DFT results

trigonal CrNb$_2$S$_4$ (space group P$\bar{3}$m1) by r2SCAN+rVV10 → cell volume V (Z = 1) 119.6 Å³
monoclinic PtSSe$_3$Ti (space group C2/m) by rev-vdW-DF2 → unit cell volume (Z = 4) 511.3 Å³
triclinic Cu$_{27}$O$_{28}$PdSr$_{13}$Y (space group P1) by B3LYP → unit cell volume (70 atoms) 1098 Å³
triclinic Al$_{14}$Ga$_8$Li$_7$Mg$_3$N$_{31}$Sr$_8$ (space group P1) by r2SCAN → cell volume (71 atoms) 857.7 Å³